DFT-r2SCAN predicts that ScGa₂Al in P4/mmm has a C11 of 166 GPa, a C12 of 39.7 GPa, a C13 of 46.5 GPa, a C33 of 189 GPa, a C44 of 50.8 GPa and a C66 of 59.7 GPa.
DFT-r2SCAN gives Ca₃CuGa₃Ge₂ in P-62m a C11 of 109 GPa, a C12 of 39.1 GPa, a C13 of 31.4 GPa, a C33 of 137 GPa and a C44 of 56.7 GPa.
DFT-r2SCAN gives La₄Pd₅Pt₂ in P2/m a C44 of 27.0 GPa, a C55 of 24.1 GPa, a C66 of 22.3 GPa, a C15 of -2.6 GPa, a C25 of -0.5 GPa and a C35 of 0.6 GPa.
DFT-r2SCAN gives B2 LaZn a C11 of 72.7 GPa, a C12 of 38.1 GPa and a C44 of 37.1 GPa.
DFT-r2SCAN gives Zr₃NiPd₃As₄ in Pm a C44 of 61.6 GPa, a C55 of 41.2 GPa, a C66 of 69.3 GPa, a C15 of 2.2 GPa, a C25 of 3.7 GPa and a C35 of 3.7 GPa.
DFT-r2SCAN gives Mg₂PtGa in P6₃/mmc a C11 of 196 GPa, a C12 of 92.6 GPa, a C13 of 48.5 GPa, a C33 of 134 GPa and a C44 of 52.5 GPa.
r2SCAN+U predicts that Sr₂ScWO₆ in P-1 has a C45 of -16.5 GPa, a C46 of -1.8 GPa and a C56 of -3.2 GPa.
DFT-r2SCAN predicts that Ba2MgPd4Ge3 in P-4m2 has a C11 of 108 GPa, a C12 of 56.9 GPa, a C13 of 66.3 GPa, a C33 of 84.3 GPa, a C44 of 36.0 GPa and a C66 of 11.5 GPa.
r2SCAN+rVV10 predicts that La₅NiTe₂ in Pbam has a C44 of 37.4 GPa, a C55 of 35.1 GPa and a C66 of 23.6 GPa.
DFT-r2SCAN gives Ca5YAu6 in Immm a C44 of 25.4 GPa, a C55 of 22.3 GPa and a C66 of 25.5 GPa.
DFT-r2SCAN predicts that Mn2CoPd9 in P4/mmm has a C11 of 210 GPa, a C12 of 150 GPa, a C13 of 143 GPa, a C33 of 214 GPa, a C44 of 84.8 GPa and a C66 of 92.4 GPa.
DFT-r2SCAN gives Sr₃Cu₂Ga₄ in C2/m a C46 of -8.5 GPa.